{"compound": "stannite Cu2ZnSiTe4", "method": "r2SCAN+rVV10", "CV at 50 K [J/(mol K)]": 76.8, "CV at 100 K [J/(mol K)]": 137.6, "CV at 200 K [J/(mol K)]": 177.6, "CV at 298 K [J/(mol K)]": 188.8, "CV at 600 K [J/(mol K)]": 196.8, "CV at 1000 K [J/(mol K)]": 198.4}
{"compound": "CaHf(BO3)2", "space_group": "R-3", "method": "r²SCAN", "CV at 50 K [J/(mol K)]": 22, "CV at 100 K [J/(mol K)]": 65, "CV at 200 K [J/(mol K)]": 124, "CV at 298 K [J/(mol K)]": 160, "CV at 600 K [J/(mol K)]": 212, "CV at 1000 K [J/(mol K)]": 234}
{"compound": "rock salt cesium fluoride (CsF)", "method": "r²SCAN", "CV at 50 K [J/(mol K)]": 26.4, "CV at 100 K [J/(mol K)]": 40.4, "CV at 200 K [J/(mol K)]": 47.0, "CV at 298 K [J/(mol K)]": 48.6, "CV at 600 K [J/(mol K)]": 49.6, "CV at 1000 K [J/(mol K)]": 49.8, "lab value": "heat capacity 52 J/(mol K) (B1, 298.15 K)"}
{"compound": "AuAlS2", "space_group": "R-3m", "method": "r²SCAN", "CV at 50 K [J/(mol K)]": 24.0, "CV at 100 K [J/(mol K)]": 45.6, "CV at 200 K [J/(mol K)]": 75.2, "CV at 298 K [J/(mol K)]": 86.8, "CV at 600 K [J/(mol K)]": 96.4, "CV at 1000 K [J/(mol K)]": 98.4}
{"compound": "Li2EuGeS4", "space_group": "I-42m", "method": "r²SCAN", "CV at 50 K [J/(mol K)]": 44.0, "CV at 100 K [J/(mol K)]": 97.6, "CV at 200 K [J/(mol K)]": 155.2, "CV at 298 K [J/(mol K)]": 176.8, "CV at 600 K [J/(mol K)]": 193.6, "CV at 1000 K [J/(mol K)]": 197.6}
{"compound": "Sc3Ni20B6", "space_group": "Fm-3m", "method": "r²SCAN", "CV at 50 K [J/(mol K)]": 81, "CV at 100 K [J/(mol K)]": 296, "CV at 200 K [J/(mol K)]": 528, "CV at 298 K [J/(mol K)]": 618, "CV at 600 K [J/(mol K)]": 693, "CV at 1000 K [J/(mol K)]": 713}
{"compound": "barium hexatitanate (BaTi6O13)", "space_group": "P-1", "method": "r²SCAN", "CV at 50 K [J/(mol K)]": 44, "CV at 100 K [J/(mol K)]": 134, "CV at 200 K [J/(mol K)]": 288, "CV at 298 K [J/(mol K)]": 372, "CV at 600 K [J/(mol K)]": 460, "CV at 1000 K [J/(mol K)]": 484}
{"compound": "B2 NiGa", "space_group": "Pm-3m", "method": "r²SCAN", "CV at 50 K [J/(mol K)]": 14.6, "CV at 100 K [J/(mol K)]": 32.8, "CV at 200 K [J/(mol K)]": 44.4, "CV at 298 K [J/(mol K)]": 47.2, "CV at 600 K [J/(mol K)]": 49.2, "CV at 1000 K [J/(mol K)]": 49.6}
{"compound": "wurtzstannite Cu2MnGeSe4", "method": "r²SCAN", "CV at 50 K [J/(mol K)]": 70.4, "CV at 100 K [J/(mol K)]": 135.2, "CV at 200 K [J/(mol K)]": 178.4, "CV at 298 K [J/(mol K)]": 189.6, "CV at 600 K [J/(mol K)]": 196.8, "CV at 1000 K [J/(mol K)]": 198.4}
{"compound": "SrYScTe4", "space_group": "P2/m", "method": "r2SCAN+rVV10", "CV at 50 K [J/(mol K)]": 81.9, "CV at 100 K [J/(mol K)]": 137.2, "CV at 200 K [J/(mol K)]": 163.8, "CV at 298 K [J/(mol K)]": 169.4, "CV at 600 K [J/(mol K)]": 173.6, "CV at 1000 K [J/(mol K)]": 174.3}
{"compound": "Cs2AgF4", "space_group": "Cmce", "method": "r²SCAN", "CV at 50 K [J/(mol K)]": 72.1, "CV at 100 K [J/(mol K)]": 118.3, "CV at 200 K [J/(mol K)]": 152.6, "CV at 298 K [J/(mol K)]": 163.1, "CV at 600 K [J/(mol K)]": 171.5, "CV at 1000 K [J/(mol K)]": 173.6}
{"compound": "Zr2FeNiSb2", "space_group": "R3m", "method": "r²SCAN", "CV at 50 K [J/(mol K)]": 31.2, "CV at 100 K [J/(mol K)]": 87.6, "CV at 200 K [J/(mol K)]": 129.0, "CV at 298 K [J/(mol K)]": 139.8, "CV at 600 K [J/(mol K)]": 147.0, "CV at 1000 K [J/(mol K)]": 148.8}
{"compound": "FeRhF6", "space_group": "R-3", "method": "r2SCAN+U", "CV at 50 K [J/(mol K)]": 23.2, "CV at 100 K [J/(mol K)]": 70.4, "CV at 200 K [J/(mol K)]": 132.8, "CV at 298 K [J/(mol K)]": 161.6, "CV at 600 K [J/(mol K)]": 188.8, "CV at 1000 K [J/(mol K)]": 195.2}
{"compound": "CsCd(NO2)3", "space_group": "R3", "method": "r²SCAN", "CV at 50 K [J/(mol K)]": 74, "CV at 100 K [J/(mol K)]": 134, "CV at 200 K [J/(mol K)]": 177, "CV at 298 K [J/(mol K)]": 197, "CV at 600 K [J/(mol K)]": 236, "CV at 1000 K [J/(mol K)]": 257}
{"compound": "SrMgAsF", "space_group": "P4/nmm", "method": "r²SCAN", "CV at 50 K [J/(mol K)]": 24.0, "CV at 100 K [J/(mol K)]": 56.8, "CV at 200 K [J/(mol K)]": 84.0, "CV at 298 K [J/(mol K)]": 92.0, "CV at 600 K [J/(mol K)]": 97.6, "CV at 1000 K [J/(mol K)]": 99.2}
{"compound": "CdZnSi2P4", "space_group": "I-4", "method": "r²SCAN", "CV at 50 K [J/(mol K)]": 36.0, "CV at 100 K [J/(mol K)]": 80.8, "CV at 200 K [J/(mol K)]": 141.6, "CV at 298 K [J/(mol K)]": 168.0, "CV at 600 K [J/(mol K)]": 190.4, "CV at 1000 K [J/(mol K)]": 196.0}